Simulation summary

Mg2RhIn (Cmcm)
functional: SevenNet-0 (machine-learned potential)
unit-cell volume: 290.8 Å³
number of atoms in the cell: 16

Na2Li2CaBi2 (R-3m)
functional: HSE06
unit-cell volume (hexagonal axes, 21 atoms): 557.3 Å³

orpiment (As2S3) (P21/c)
functional: r2SCAN+rVV10
unit-cell volume: 472.2 Å³
number of formula units Z: 4

Ti4Ir (I4/m)
functional: r2SCAN
unit-cell volume (Z = 2): 160.3 Å³

Au2AgZn (P4/mmm)
functional: LDA
unit-cell volume: 62.88 Å³
number of atoms in the cell: 4
volume per atom: 15.72 Å³

Sc8O5N (P4/mmm)
functional: PBEsol
unit-cell volume (14 atoms): 175.7 Å³
volume per atom: 12.55 Å³

Mg3Y6Cu2Ni (Cmmm)
functional: PBEsol
unit-cell volume: 558.7 Å³
number of formula units Z: 2
volume per atom: 23.28 Å³

Sr2GaSnN (P21/m)
functional: r2SCAN+rVV10
unit-cell volume: 252.7 Å³
number of atoms in the cell: 10

BaLa2Ga2As4 (P-1)
functional: r2SCAN
unit-cell volume (Z = 8): 2014 Å³
volume per atom: 27.97 Å³

LaP3 (C2/m)
functional: r2SCAN
unit-cell volume: 327.7 Å³
number of atoms in the cell: 16

BiIn2FeO6 (R3)
functional: MACE-MPA-0 (machine-learned potential)
remark: not the ground state
unit-cell volume (hexagonal axes): 403.5 Å³
number of atoms in the cell: 30
volume per atom: 13.45 Å³

YPd2Al (P63/mmc)
functional: OFR2
unit-cell volume: 146.8 Å³
number of formula units Z: 2
volume per atom: 18.35 Å³

BaSe3 (P-421m)
functional: HSE06
unit-cell volume (Z = 2): 230.5 Å³

Cs2TiP4O13 (P-1)
functional: r2SCAN
unit-cell volume (Z = 2): 638.8 Å³
volume per atom: 15.97 Å³

Na2TaBiO6 (R3)
functional: r2SCAN
unit-cell volume (hexagonal axes, Z = 3): 371.5 Å³

Ag15CuCd8Ge8Se32 (P-4)
functional: HSEsol
unit-cell volume (64 atoms): 1626 Å³

CoAs2O6 (P-31m)
functional: r2SCAN
unit-cell volume (9 atoms): 88.83 Å³

AuAg4Sn (C2/m)
functional: PBEsol
unit-cell volume (Z = 2): 212.2 Å³

CsAlBiH (P3m1)
functional: SevenNet-l3i5 (machine-learned potential)
unit-cell volume: 127.2 Å³
number of formula units Z: 1
volume per atom: 31.79 Å³

Hf2SnSiO8 (I-4m2)
functional: PBE
unit-cell volume: 289.3 Å³
number of formula units Z: 2

NbRhAu (I4mm)
functional: r2SCAN+SOC
unit-cell volume: 98.03 Å³
number of atoms in the cell: 6

LiAuSn (P63/mmc)
functional: r2SCAN+rVV10
unit-cell volume: 114.7 Å³
number of atoms in the cell: 6

Li2GeSe2S (Cc)
functional: PET-MAD-S 1.6 (machine-learned potential)
unit-cell volume (Z = 4): 538.7 Å³

t-Te
functional: WC
unit-cell volume: 95.29 Å³
number of atoms in the cell: 3

Na2Se (P63/mmc)
functional: PBEsol
unit-cell volume (6 atoms): 134.9 Å³

CdZnO2 (R3m)
functional: PBE+D3
unit-cell volume (hexagonal axes): 169.9 Å³
number of formula units Z: 3

CePdSb (P63/mmc)
functional: r2SCAN
unit-cell volume: 148.8 Å³
number of formula units Z: 2
volume per atom: 24.79 Å³

Li2CdSiSe4 (I-4)
functional: PBE
unit-cell volume: 399.1 Å³
number of formula units Z: 2

Hf3Se4Te2 (C2/m)
functional: rVV10
unit-cell volume (18 atoms): 503.3 Å³
volume per atom: 27.96 Å³

LaY3Ag2 (P4/mmm)
functional: rSCAN
unit-cell volume: 166.4 Å³
number of atoms in the cell: 6
volume per atom: 27.74 Å³

CaSc2HfO6 (R32)
functional: SevenNet-l3i5 (machine-learned potential)
unit-cell volume (hexagonal axes): 374.7 Å³
number of atoms in the cell: 30

Sc2Pd5Bi3 (C2/m)
functional: r2SCAN+rVV10
unit-cell volume (80 atoms): 1586 Å³